{"formula": "GaAlSb₂ (gallium aluminum antimonide)", "sg": "R3m, no. 160", "xc": "r2SCAN+rVV10", "r2SCAN full-QHA average linear CTE at 300 K [ppm/K]": 5.6, "proportion of the positive part of the thermal expansion coefficient α at 300 K cancelled by phonons with Grüneisen parameter γ < 0, from the r2SCAN functional [%]": 20}
{"formula": "PtPdCd", "sg": "C2/m", "case": "on the lattice of PtPdIn", "xc": "r²SCAN", "density of states within about 0.2 eV of the Fermi energy [states/eV per atom]": 0.523}
{"formula": "Cu₉CoSb₂ (copper cobalt antimonide)", "sg": "P3̄m1, no. 164", "xc": "TM", "remark": "doubtful", "density of states within about 0.4 eV of the Fermi energy [states/eV per atom]": 0.612}
{"formula": "InGa₃Te₄ (indium gallium telluride)", "sg": "P3m1, no. 156", "xc": "r2SCAN+rVV10", "magnetization M [μ_B/atom]": 0.00}
{"formula": "Sr2AgSn3", "sg": "Cm", "xc": "r²SCAN", "N(E_F) [per eV per atom]": 0.47}
{"formula": "Cu₂CdSnTe₄ (copper cadmium tin telluride)", "sg": "Aem2, no. 39", "xc": "PET-MAD-S 1.6 (machine-learned potential)", "E_form [eV per atom]": -0.23}
{"formula": "PdIn31Te16Se32", "sg": "P1", "xc": "HSE06", "computed bandgap energy [eV]": 1.02}
{"formula": "YRh₂Si₂ (yttrium rhodium silicide)", "sg": "P4/nmm, no. 129", "xc": "r²SCAN", "mean Bader charge on yttrium atoms [e]": 1.79, "mean Bader charge on rhodium atoms [e]": -1.39, "mean Bader charge on silicon atoms [e]": 0.49}
{"formula": "Dy₁₁In₆Si₄ (dysprosium indium silicide)", "sg": "I4/mmm, no. 139", "xc": "r²SCAN", "Dy 5d orbital occupancy per atom": 2.0, "DOS-weighted average of E − E_F over occupied Dy 5d states [eV]": -1.82, "In 5s orbital occupancy per atom": 1.1, "DOS-weighted average of E − E_F over occupied In 5s states [eV]": -5.54, "In 5p orbital occupancy per atom": 2.3, "DOS-weighted average of E − E_F over occupied In 5p states [eV]": -1.95}
{"formula": "Al₂CrS₄ (aluminum chromium sulfide)", "sg": "P1̄, no. 2", "xc": "r²SCAN", "density of states effective mass for electrons [m_0]": 2.0, "effective density of states for electrons at T = 300 K [per cm³]": 7.3e+19, "energy separation to the next conduction band of the same spin [eV]": 0.83, "hole effective mass m_p* [m_0]": 1.1, "hole density-of-states effective mass [m_0]": 1.9, "valence-band effective DOS at 300 K [per cm³]": 6.5e+19}
{"formula": "Cs₃KZn₂H₈ (cesium potassium zinc hydride)", "sg": "P3̄m1, no. 164", "xc": "r²SCAN", "average Bader volume of Cs [Å3]": 40.0, "average Bader volume of K [Å3]": 21.6, "average Bader volume of Zn [Å3]": 17.6, "average Bader volume of H [Å3]": 14.0}
{"formula": "C₄H₁₄Cl₄N₂Sn", "sg": "P2₁/c, no. 14", "xc": "r2SCAN+rVV10", "ΔE_hull [meV atom⁻¹]": 101, "energy of cohesion [eV per atom]": 3.74, "mass density [g/cm^3]": 2.08, "ΔH_f (incl. SOC) [eV per atom]": -0.461}
{"formula": "Li₂TiS₃ (lithium titanium sulfide)", "sg": "C2/m, no. 12", "xc": "r²SCAN", "density of states effective mass for electrons [m_0]": 1.7, "effective density of states for electrons at T = 300 K [per cm³]": 5.7e+19, "ΔE to next CB [eV]": 0.06, "hole effective mass m_p* [m_0]": 0.63, "hole density-of-states effective mass [m_0]": 1.2, "valence-band effective DOS at 300 K [per cm³]": 3.3e+19}
{"formula": "Mg3 S2 Se1", "sg": "Immm, no. 71", "xc": "r²SCAN", "ΔE_hull [meV atom⁻¹]": 15, "energy of cohesion [eV per atom]": 3.86, "mass density [g/cm^3]": 3.22}
{"formula": "MgTa₂O₆ (magnesium tantalum oxide)", "sg": "Pbcn, no. 60", "xc": "r²SCAN", "phonon contribution to the Helmholtz free energy (T = 50 K) [meV atom⁻¹]": 73, "phonon contribution to the Helmholtz free energy (T = 100 K) [meV atom⁻¹]": 72, "phonon contribution to the Helmholtz free energy (T = 200 K) [meV atom⁻¹]": 64, "phonon contribution to the Helmholtz free energy (T = 298 K) [meV atom⁻¹]": 49, "phonon contribution to the Helmholtz free energy (T = 600 K) [meV atom⁻¹]": -31, "phonon contribution to the Helmholtz free energy (T = 1000 K) [meV atom⁻¹]": -191}
{"formula": "tetragonal YOF", "sg": "P4/nmm, no. 129", "case": "electrons", "xc": "r2SCAN with spin–orbit coupling", "thermopower at 900 K for a doping level of 1e+18 cm⁻³ [uV/K]": -806, "thermopower at 900 K for a doping level of 1e+19 cm⁻³ [uV/K]": -608, "thermopower at 900 K for a doping level of 1e+20 cm⁻³ [uV/K]": -412, "thermopower at 900 K for a doping level of 1e+21 cm⁻³ [uV/K]": -228}
{"formula": "Sr3LaMgIn3", "sg": "R3m", "xc": "HSE06", "remark": "doubtful: it includes the strain energy of another functional's geometry", "E_form [eV per atom]": -0.40}
{"formula": "GeAsTe", "sg": "Pnna", "xc": "r²SCAN", "magnetization M [μ_B/atom]": 0.00}
{"formula": "Ni₈Ge (nickel germanide)", "sg": "I4/mmm, no. 139", "xc": "r²SCAN", "first-neighbor distance r(Ni–Ni) [Å]": 2.44, "shortest Ni–Ge distance [Å]": 2.49}
{"formula": "Mg₃ZnO₄ (magnesium zinc oxide)", "sg": "Pm3̄m, no. 221", "case": "calculated at 300 K", "xc": "r²SCAN", "median phonon MFP for thermal transport [nm]": 140, "median group velocity of heat-carrying phonons [km/s]": 5.3, "median τ_ph (heat carriers) [ps]": 19}
{"formula": "Au(110) on top of BaCu₂Se₂(101)", "xc": "r2SCAN+rVV10", "remark": "this method failed a lab check: work of separation", "ideal work of separation [J/m^2]": 1.44}
{"formula": "AgTaWO₆ (silver tantalum tungsten oxide)", "sg": "R3, no. 146", "xc": "r²SCAN", "effective mass of electrons in the (001) plane [m_0]": 0.99, "c-axis electron effective mass [m_0]": 0.76}
{"formula": "Mg1 Mn1 O7 P2", "sg": "P1̄, no. 2", "xc": "r2SCAN+U", "magnetization M [μ_B/atom]": 0.00}
{"formula": "intermetallic ZrNb₂Al₄", "sg": "I4/mmm, no. 139", "xc": "r²SCAN", "G [GPa]": 94.1, "elastic modulus (E) [GPa]": 230, "Poisson ratio": 0.22, "mass density [g/cm^3]": 5.20, "inverse volume compressibility [GPa]": 136, "A^U": 0.20}